[r²SCAN] Zr2NbRu5B2 (P4/mbm): ωp = 2.85 eV, rms Fermi velocity ⟨v_F²⟩^(1/2) = 4.00 ×10⁵ m/s, ρλ = 26.4 ×10⁻¹⁶ Ω m², min. plasma freq. = 2.80 eV, largest intraband plasma frequency = 2.93 eV, ρ0λ along the best axis = 21.2 ×10⁻¹⁶ Ω m²
[r²SCAN] LaScGe3 (P63/mmc): ωp = 3.37 eV, rms Fermi velocity ⟨v_F²⟩^(1/2) = 4.66 ×10⁵ m/s, ρλ = 22.8 ×10⁻¹⁶ Ω m², min. plasma freq. = 3.16 eV, largest intraband plasma frequency = 3.76 eV, ρ0λ along the best axis = 17.3 ×10⁻¹⁶ Ω m²
[r²SCAN] La2NiIr4Sn3 (P-4m2): ωp = 2.44 eV, rms Fermi velocity ⟨v_F²⟩^(1/2) = 3.02 ×10⁵ m/s, ρλ = 26.8 ×10⁻¹⁶ Ω m², min. plasma freq. = 1.00 eV, largest intraband plasma frequency = 2.90 eV, ρ0λ along the best axis = 19.3 ×10⁻¹⁶ Ω m²
[r²SCAN] SrCu2ZnAl (Imm2): ωp = 5.69 eV, rms Fermi velocity ⟨v_F²⟩^(1/2) = 7.78 ×10⁵ m/s, ρλ = 12.3 ×10⁻¹⁶ Ω m², min. plasma freq. = 4.37 eV, largest intraband plasma frequency = 6.64 eV, ρ0λ along the best axis = 9.19 ×10⁻¹⁶ Ω m²
[r²SCAN] Ta4GaAlB2 (P-6m2): ωp = 3.78 eV, rms Fermi velocity ⟨v_F²⟩^(1/2) = 6.14 ×10⁵ m/s, ρλ = 22.6 ×10⁻¹⁶ Ω m², min. plasma freq. = 3.33 eV, largest intraband plasma frequency = 3.98 eV, ρ0λ along the best axis = 21.8 ×10⁻¹⁶ Ω m²
[r²SCAN] Lu2Sc3S6 (C2/m): ωp = 4.26 eV, rms Fermi velocity ⟨v_F²⟩^(1/2) = 5.77 ×10⁵ m/s, ρλ = 16.4 ×10⁻¹⁶ Ω m², min. plasma freq. = 3.92 eV, largest intraband plasma frequency = 4.53 eV, ρ0λ along the best axis = 14.4 ×10⁻¹⁶ Ω m²
[r²SCAN] TiW6Cr (P4/mmm): ωp = 5.76 eV, rms Fermi velocity ⟨v_F²⟩^(1/2) = 7.33 ×10⁵ m/s, ρλ = 12.2 ×10⁻¹⁶ Ω m², min. plasma freq. = 5.69 eV, largest intraband plasma frequency = 5.91 eV, ρ0λ along the best axis = 11.5 ×10⁻¹⁶ Ω m²
[r²SCAN] Na3CoMn3S8 (R-3m): ωp = 1.90 eV, rms Fermi velocity ⟨v_F²⟩^(1/2) = 2.78 ×10⁵ m/s, ρλ = 41.3 ×10⁻¹⁶ Ω m², min. plasma freq. = 0.91 eV, largest intraband plasma frequency = 2.24 eV, ρ0λ along the best axis = 30.5 ×10⁻¹⁶ Ω m²
[r²SCAN] Ba2Mg (Pnma): ωp = 0.73 eV, rms Fermi velocity ⟨v_F²⟩^(1/2) = 1.71 ×10⁵ m/s, ρλ = 178 ×10⁻¹⁶ Ω m², min. plasma freq. = 0.57 eV, largest intraband plasma frequency = 0.80 eV, ρ0λ along the best axis = 153 ×10⁻¹⁶ Ω m²
[r²SCAN] Ta3Au4 (I4/mmm): ωp = 3.31 eV, rms Fermi velocity ⟨v_F²⟩^(1/2) = 3.22 ×10⁵ m/s, ρλ = 15.6 ×10⁻¹⁶ Ω m², min. plasma freq. = 1.75 eV, largest intraband plasma frequency = 3.86 eV, ρ0λ along the best axis = 11.4 ×10⁻¹⁶ Ω m²
[r²SCAN] Sc4Ag3In2 (C2/m): ωp = 2.68 eV, rms Fermi velocity ⟨v_F²⟩^(1/2) = 3.21 ×10⁵ m/s, ρλ = 23.5 ×10⁻¹⁶ Ω m², min. plasma freq. = 2.40 eV, largest intraband plasma frequency = 2.89 eV, ρ0λ along the best axis = 21.3 ×10⁻¹⁶ Ω m²
[r²SCAN] LaAg2As2 (I4/mmm): ωp = 4.28 eV, rms Fermi velocity ⟨v_F²⟩^(1/2) = 5.93 ×10⁵ m/s, ρλ = 17.2 ×10⁻¹⁶ Ω m², min. plasma freq. = 3.11 eV, largest intraband plasma frequency = 5.98 eV, ρ0λ along the best axis = 9.61 ×10⁻¹⁶ Ω m²
[r²SCAN] AgZnGaAl2 (P21/m): ωp = 7.19 eV, rms Fermi velocity ⟨v_F²⟩^(1/2) = 11.2 ×10⁵ m/s, ρλ = 11.4 ×10⁻¹⁶ Ω m², min. plasma freq. = 6.35 eV, largest intraband plasma frequency = 8.05 eV, ρ0λ along the best axis = 9.22 ×10⁻¹⁶ Ω m²
[r²SCAN] Li12Mg3Si4 (I-43d): ωp = 1.40 eV, rms Fermi velocity ⟨v_F²⟩^(1/2) = 3.77 ×10⁵ m/s, ρλ = 106 ×10⁻¹⁶ Ω m²
[r²SCAN] Ca2PdSn2 (P4/mbm): ωp = 2.80 eV, rms Fermi velocity ⟨v_F²⟩^(1/2) = 5.53 ×10⁵ m/s, ρλ = 37.1 ×10⁻¹⁶ Ω m², min. plasma freq. = 2.08 eV, largest intraband plasma frequency = 3.10 eV, ρ0λ along the best axis = 32.7 ×10⁻¹⁶ Ω m²
[r²SCAN] V12Rh3Ga (Pmmm): ωp = 2.45 eV, rms Fermi velocity ⟨v_F²⟩^(1/2) = 2.15 ×10⁵ m/s, ρλ = 19.4 ×10⁻¹⁶ Ω m², min. plasma freq. = 1.91 eV, largest intraband plasma frequency = 2.82 eV, ρ0λ along the best axis = 15.6 ×10⁻¹⁶ Ω m²
[r²SCAN] Ti2RuAl (P4/mmm): ωp = 3.05 eV, rms Fermi velocity ⟨v_F²⟩^(1/2) = 2.88 ×10⁵ m/s, ρλ = 16.5 ×10⁻¹⁶ Ω m², min. plasma freq. = 2.37 eV, largest intraband plasma frequency = 3.34 eV, ρ0λ along the best axis = 13.3 ×10⁻¹⁶ Ω m²
[r²SCAN] Ca2Au5Ge3 (Ibam): ωp = 3.53 eV, rms Fermi velocity ⟨v_F²⟩^(1/2) = 5.37 ×10⁵ m/s, ρλ = 22.5 ×10⁻¹⁶ Ω m², min. plasma freq. = 3.05 eV, largest intraband plasma frequency = 3.88 eV, ρ0λ along the best axis = 18.7 ×10⁻¹⁶ Ω m²
[r²SCAN] TiMnCoPt (F-43m): ωp = 3.66 eV, rms Fermi velocity ⟨v_F²⟩^(1/2) = 4.23 ×10⁵ m/s, ρλ = 16.0 ×10⁻¹⁶ Ω m², transport spin polarization = 85 %
[r²SCAN] ScPd6Pt (P4/mmm): ωp = 3.91 eV, rms Fermi velocity ⟨v_F²⟩^(1/2) = 2.99 ×10⁵ m/s, ρλ = 11.9 ×10⁻¹⁶ Ω m², min. plasma freq. = 3.75 eV, largest intraband plasma frequency = 3.98 eV, ρ0λ along the best axis = 11.8 ×10⁻¹⁶ Ω m²
[r²SCAN] cubic Laves phase YFe2: ωp = 3.37 eV, rms Fermi velocity ⟨v_F²⟩^(1/2) = 2.46 ×10⁵ m/s, ρλ = 13.7 ×10⁻¹⁶ Ω m², transport spin polarization = 28 %
[r²SCAN] Hf2MoRu5B2 (P4/mbm): ωp = 2.32 eV, rms Fermi velocity ⟨v_F²⟩^(1/2) = 3.65 ×10⁵ m/s, ρλ = 37.7 ×10⁻¹⁶ Ω m², min. plasma freq. = 2.08 eV, largest intraband plasma frequency = 2.74 eV, ρ0λ along the best axis = 26.4 ×10⁻¹⁶ Ω m²
[r2SCAN+rVV10] Cs2PaNpS4 (P2/m): ωp = 1.10 eV, rms Fermi velocity ⟨v_F²⟩^(1/2) = 1.94 ×10⁵ m/s, ρλ = 82.4 ×10⁻¹⁶ Ω m², min. plasma freq. = 0.14 eV, largest intraband plasma frequency = 1.52 eV, ρ0λ along the best axis = 44.7 ×10⁻¹⁶ Ω m²
[r2SCAN+rVV10] Na4Ce3PaSe8 (R-3m): ωp = 0.76 eV, rms Fermi velocity ⟨v_F²⟩^(1/2) = 1.24 ×10⁵ m/s, ρλ = 122 ×10⁻¹⁶ Ω m², min. plasma freq. = 0.73 eV, largest intraband plasma frequency = 0.83 eV, ρ0λ along the best axis = 122 ×10⁻¹⁶ Ω m²